Computed values

Compound & Space group & Case & Theory & Bulk modulus B$_{0}$ [GPa] \\
\hline
ordered Ge$_{0.75}$Si$_{0.25}$ & P$\bar{4}$m2, tetragonal & +3% biaxial strain in the (001) plane & PBEsol & 62 \\
CuRuTi$_{2}$ & P4/mmm, tetragonal & - & PET-OMAD-S (machine-learned potential) & 160 \\